DFT results

PBEsol with spin–orbit coupling run on Hf3Se2 (I4/mmm) finished: plasma energy = 3.5 eV, root mean square Fermi speed = 0.55 ×10⁶ m/s, coupling weighted logarithmic mean phonon energy = 11 meV, coupling weighted root mean square phonon energy = 13 meV, lambda times mean square phonon energy = 51 meV², phonon energy below which half of lambda lies = 10 meV
DFT-PBEsol run on Ni2Pt (Cmcm) finished: plasma energy (carriers by spin, majority) = 3.9 eV, states at Fermi level (carriers by spin, majority) = 0.19 per eV per atom, electron phonon coupling lambda (carriers by spin, majority) = 0.075, transport electron phonon coupling (carriers by spin, majority) = 0.074, plasma energy (carriers by spin, minority) = 4.0 eV, states at Fermi level (carriers by spin, minority) = 1.29 per eV per atom
PBEsol with spin–orbit coupling run on Ba2PtIrN2 (Pmmm, No. 47) finished: plasma energy = 4.4 eV, root mean square Fermi speed = 0.71 ×10⁶ m/s, states of both spins at Fermi level = 0.30 per eV per atom, electron phonon coupling lambda = 0.12, transport electron phonon coupling = 0.13, phonon energy below which half of the transport coupling lies = 16 meV
DFT (r2SCAN) run on NiCuSb2 (P-3m1, No. 164) finished: plasma energy (a) = 6.7 eV, plasma energy (c) = 5.2 eV
PBEsol with spin–orbit coupling run on LaAu2Si2 (I4/mmm, No. 139) finished: plasma energy = 4.7 eV, root mean square Fermi speed = 0.76 ×10⁶ m/s, coupling weighted logarithmic mean phonon energy = 12 meV, coupling weighted root mean square phonon energy = 20 meV, lambda times mean square phonon energy = 130 meV², phonon energy below which half of lambda lies = 9.2 meV
DFT (r2SCAN) run on Dy3SnC (Pm-3m, No. 221) finished: plasma energy = 3.3 eV, root mean square Fermi speed = 0.49 ×10⁶ m/s, states of both spins at Fermi level = 0.40 per eV per atom, electron phonon coupling lambda = 0.29, transport electron phonon coupling = 0.33, phonon energy below which half of the transport coupling lies = 12 meV
DFT (r2SCAN) run on Pt5InSi (P4/mmm, No. 123) finished: plasma energy (a) = 4.8 eV, plasma energy (c) = 4.3 eV
DFT (r2SCAN) run on DyPdIn (P-62m, No. 189) finished: plasma energy = 3.8 eV, root mean square Fermi speed = 0.35 ×10⁶ m/s, states of both spins at Fermi level = 0.97 per eV per atom, electron phonon coupling lambda = 0.83, transport electron phonon coupling = 0.77, phonon energy below which half of the transport coupling lies = 10 meV
PBEsol with spin–orbit coupling run on hafnium indium carbide MAX phase (P63/mmc, No. 194) finished: plasma energy = 4.0 eV, root mean square Fermi speed = 0.65 ×10⁶ m/s, coupling weighted logarithmic mean phonon energy = 19 meV, coupling weighted root mean square phonon energy = 31 meV, lambda times mean square phonon energy = 150 meV², phonon energy below which half of lambda lies = 17 meV
DFT (r2SCAN) run on TmMgIn (P-62m, No. 189) finished: plasma energy = 2.1 eV, root mean square Fermi speed = 0.56 ×10⁶ m/s, coupling weighted logarithmic mean phonon energy = 11 meV, coupling weighted root mean square phonon energy = 14 meV, lambda times mean square phonon energy = 20 meV², phonon energy below which half of lambda lies = 12 meV
DFT (r2SCAN) run on LaCu2Si2 (I4/mmm, No. 139) finished: plasma energy (a) = 5.0 eV, plasma energy (c) = 5.1 eV
DFT (r2SCAN) run on YScPd (Pnma, No. 62) finished: plasma energy (a) = 1.8 eV, plasma energy (b) = 2.7 eV, plasma energy (c) = 2.0 eV